Computed values

* SrBaPI (R-3m): a fit to the RPA's screening (on r²SCAN's bands) inverse range of the screening 1.15 Å⁻¹
* InSiHS (P-3m1): a fit to the RPA's screening (on r²SCAN's bands) inverse range of the screening 1.17 Å⁻¹
* BaBe2(BO3)2 (Fddd): a fit to the RPA's screening (on r²SCAN's bands) inverse range of the screening 1.43 Å⁻¹
* Be$_{2}$CdMgTe$_{4}$ (I-4): a fit to the RPA's screening (on r²SCAN's bands) inverse range of the screening 1.16 Å⁻¹
* Zn$_{2}$GeSe$_{4}$ (P-42m): a fit to the RPA's screening (on r²SCAN's bands) inverse range of the screening 1.22 Å⁻¹
* SrZnSnS4 (Ama2): a fit to the RPA's screening (on r²SCAN's bands) inverse range of the screening 1.24 Å⁻¹
* ZnLi$_{4}$O$_{3}$ (I-4m2): a fit to the RPA's screening (on r²SCAN's bands) inverse range of the screening 1.37 Å⁻¹
* Ga$_{2}$S$_{3}$ (Imm2): a fit to the RPA's screening (on r²SCAN's bands) inverse range of the screening 1.25 Å⁻¹
* Hf$_{2}$PbO$_{5}$ (C2/m): a fit to the RPA's screening (on r²SCAN's bands) inverse range of the screening 1.38 Å⁻¹
* AgRbC$_{2}$ (P4$_{2}$/mmc): a fit to the RPA's screening (on r²SCAN's bands) inverse range of the screening 1.15 Å⁻¹
* GaSe (C2/m): a fit to the RPA's screening (on r²SCAN's bands) inverse range of the screening 1.19 Å⁻¹
* Na$_{7}$H$_{2}$P$_{3}$O$_{12}$ (Pmn2$_{1}$): a fit to the RPA's screening (on r²SCAN's bands) inverse range of the screening 1.33 Å⁻¹
* LaZnPO (R-3m): a fit to the RPA's screening (on r²SCAN's bands) inverse range of the screening 1.32 Å⁻¹
* GeAs$_{2}$Te$_{4}$ (R-3m): a fit to the RPA's screening (on r²SCAN's bands) inverse range of the screening 1.20 Å⁻¹
* Si$_{6}$B$_{2}$As$_{4}$O$_{21}$ (P3): a fit to the RPA's screening (on r²SCAN's bands) inverse range of the screening 1.34 Å⁻¹
* wurtzite ZnS (P63mc): a fit to the RPA's screening (on r²SCAN's bands) inverse range of the screening 1.29 Å⁻¹
* ordered Rb1.5K0.5NaP (No. 164): a fit to the RPA's screening (on r²SCAN's bands) inverse range of the screening 1.05 Å⁻¹
* As2P2Te (P212121): a fit to the RPA's screening (on r²SCAN's bands) inverse range of the screening 1.15 Å⁻¹
* alpha-V$_{2}$O$_{5}$ (Pmmn): a fit to the RPA's screening (on r²SCAN's bands) inverse range of the screening 1.31 Å⁻¹
* InTlBr$_{2}$ (Pmmn): a fit to the RPA's screening (on r²SCAN's bands) inverse range of the screening 1.14 Å⁻¹
* MgCs$_{2}$H$_{4}$ (I4/mmm): a fit to the RPA's screening (on r²SCAN's bands) inverse range of the screening 1.19 Å⁻¹
* AlKTe$_{2}$ (C2/c): a fit to the RPA's screening (on r²SCAN's bands) inverse range of the screening 1.11 Å⁻¹
* NaH$_{3}$SSe (Cc): a fit to the RPA's screening (on r²SCAN's bands) inverse range of the screening 1.12 Å⁻¹
* Si2O3 (R-3c): a fit to the RPA's screening (on r²SCAN's bands) inverse range of the screening 1.26 Å⁻¹